formula	space group	theory	result
GaB2As3	P3m1	DFT-PBEsol	cell volume V (6 atoms) 98.08 Å³
ScCuS2	R-3m	DFT-r2SCAN	cell volume V (hexagonal axes) 261.5 Å³; number of atoms in the cell 12
zircon lutetium vanadate	-	revPBE	cell volume V 321.8 Å³; number of atoms in the cell 24
Hf2Pb	I4/mcm	r²SCAN+rVV10	cell volume V 272.7 Å³; number of atoms in the cell 12; volume per atom 22.73 Å³